Calculated properties

compound	theory	remark	electronic dielectric constant	static dielectric constant
amorphous ZrHfAlON (14.1 at.% Zr, 13.8 at.% Hf, 7.4 at.% Al, 60.1 at.% O and 4.5 at.% N)	r2SCAN+rVV10	a learned potential made the glass	4.48	20.7
amorphous silicon barium germanium oxide (Si0.73Ba0.17Ge0.1O1.83)	r2SCAN+rVV10	a learned potential made the glass	2.41	6.80
amorphous hafnium silicon aluminum oxide (Hf0.44Si0.35Al0.21O1.895)	r2SCAN+rVV10	a learned potential made the glass	3.17	10.4
amorphous Si61Al39 oxide	r2SCAN+rVV10	a learned potential made the glass	2.26	4.85
amorphous silicon phosphorus magnesium oxide (Si0.71P0.15Mg0.14O1.935)	r2SCAN+rVV10	a learned potential made the glass	2.29	4.81
amorphous tantalum gallium titanium silicon oxide (Ta0.38Ga0.26Ti0.22Si0.14O2.06)	r2SCAN+rVV10	a learned potential made the glass	3.85	13.9
amorphous silicon aluminum oxide (Si0.89Al0.11O1.945)	r2SCAN+rVV10	a learned potential made the glass	2.18	4.01
amorphous Zn69Sn24Al7 oxide	r2SCAN+rVV10	a learned potential made the glass	4.12	13.7
amorphous ZrMgSrON (30.1 at.% Zr, 4.5 at.% Mg, 3 at.% Sr, 51.8 at.% O and 10.6 at.% N)	r2SCAN+rVV10	a learned potential made the glass	4.88	23.2
amorphous hafnium tantalum zirconium oxide (Hf0.65Ta0.25Zr0.1O2.125)	r2SCAN+rVV10	a learned potential made the glass	4.49	20.9
amorphous zinc germanium indium tin oxide (Zn0.58Ge0.22In0.14Sn0.06O1.35)	r2SCAN+rVV10	a learned potential made the glass	3.90	12.6
amorphous SiCaON (31.2 at.% Si, 6 at.% Ca, 51.5 at.% O and 11.3 at.% N)	r2SCAN+rVV10	a learned potential made the glass	2.59	5.87